Computed values

Task: estimate the the study of adsorption in HSE06+D4 (starting from r²SCAN's structures) result for the (01-12) surface of Fe2W3O12 [R-3] (slab: large).
Answer: adsorption energy of OH by HSE06+D4 2.21 eV